Computed values

Crystal	Symmetry	Case	Functional	Remark	Result
Ag3 Cu2 La2	C2/m	-	r²SCAN	-	modulus of the copper nuclear quadrupole coupling e²Qq/h 28.1 MHz; highest nuclear quadrupole resonance frequency of copper 15.2 MHz
AuO2F6	P-1	at 3 GPa	rVV10	-	largest single-site spin moment (m_max) 0.318 μB
Au2 Ba1 Se4 Sn1	I222	-	r²SCAN+rVV10	-	Ba-projected mean phonon frequency 65 1/cm; Au-projected mean phonon frequency 72 1/cm; Sn-projected mean phonon frequency 141 1/cm; Se-projected mean phonon frequency 143 1/cm
F4 Mo1 O2 Rb2	Ama2	-	r²SCAN shifted to the HSE06 gap	-	long-wavelength refractive index 1.67; optical permittivity ε_opt 2.78; refractive index at 589 nm 1.69; Δn(λ → ∞) 0.186; birefringence Δn at 589 nm 0.206; reciprocal dispersive power 38
Cd1 Hg1 O2	R-3m	electron self-trapping	r²SCAN	no self-trapped carrier was found	polaron stabilization energy 0.00 eV
As2 F12 Pd1	P-1	T/K = 300	r²SCAN+rVV10	-	third-order force as a percentage of the second-order force for classical thermal displacements 15; percent 4-phonon contribution to τ⁻¹ of heat-carrying phonons 25; coherences' conductivity κC as a percentage of total lattice thermal conductivity 18
Cs1 O6 Pa1 U1	Imma	-	r²SCAN	-	electron m* (∥ b) 10 m₀
Nb12Pd3In	Pmmm	-	r²SCAN	-	bare conduction-electron plasma energy Ep 2.52 eV; minimum principal-axis bare plasma energy ħω_p,min 2.09 eV; lowest plasmon excitation energy 17.15 eV; LSPR quality factor −ε′/ε″ (λ = 633 nm) 0.24; solar absorptance αs (opaque) 32 %; T_lum (film thickness 10 nm) 13 %
Ca2CuIrO6	P-1	-	r²SCAN	-	site-averaged Cu spin moment (incl. induced contributions) 0.80 μB; site-averaged Ir spin moment (incl. induced contributions) 2.63 μB
Nb2Pd	P4/nmm	V substituting for Nb (next to 13 Nb and 1 Pd), 1 in 16	GGA-PBEsol	-	DOS near EF (about ±0.4 eV) 0.834 states/eV per atom
TlCdFe2Cl8	P1	-	r²SCAN+U+rVV10	-	E_VBM − E_VBM(opposite spin) 0.88 eV; fully spin-polarised energy range at the bottom of the conduction band 1.97 eV
K3 Pm1 Se6 Tb2	C2/m	-	r²SCAN+rVV10	-	volume 29.1 Å³/atom
Rb2 Se3 Tl2	C2/m	-	HSE	-	calculated band gap Eg 0.68 eV
Ga2 Ni1	I4/mmm	-	r²SCAN	-	λ_dip (reflectance) 480 nm; reflectance at the dip 47 %
Cd2 Cs2 S4 Sr1	C2/m	-	WC	-	mh* (harmonic average over directions) 0.846 m₀
RbF(100)/Te2O5(100)	-	-	r²SCAN+rVV10	-	ideal work of separation (W_sep) 0.149 J m⁻²; shortest nearest-neighbour distance across the interface 2.59 angstrom; interface dipole -0.713 eV
Bi5 Ga1 Pd4	C2/m	-	r²SCAN	-	Pd 4d orbital occupancy per atom 9.3; band center ε_4d − EF of occupied Pd states -3.39 eV; Ga 4s orbital occupancy per atom 1.2; band center ε_4s − EF of occupied Ga states -6.96 eV; Ga 4p orbital occupancy per atom 2.1; Bi 6s orbital occupancy per atom 1.9
Mg2Sn3O8	P63mc	-	r²SCAN	-	mean atoms-in-molecules (AIM) charge on Mg 1.77 e; mean atoms-in-molecules (AIM) charge on Sn 2.53 e; mean atoms-in-molecules (AIM) charge on O -1.39 e
C17H17O5P	P2_1	-	r²SCAN+rVV10	-	E above hull 202 meV per atom; cohesive energy 5.02 eV per atom; mass per unit volume 1.46 g/cm³
C3 Ti2 V1	Immm	-	r²SCAN	-	volume 9.7 Å³/atom
Ba1 S4 Zn3	P2	-	r²SCAN	-	K0 38 GPa
SrPbGeO5	C2/c	-	r²SCAN	-	electron band mass 0.41 m₀
Al1 Ga4 Sr2 Zn3	P-4m2	-	r²SCAN	-	Fermi-level density of states 0.30 per eV per atom
Ag4 Al3 Ga1	C2/m	-	r²SCAN	-	Al 3p orbital occupancy per atom 2.4; band center ε_3p − EF of occupied Al states -4.09 eV